DFT results

tetragonal ZnAgTi4 in No. 123 by DFT (PBEsol) -> volume of the conventional unit cell 96.85 Å³, number of atoms in the cell 6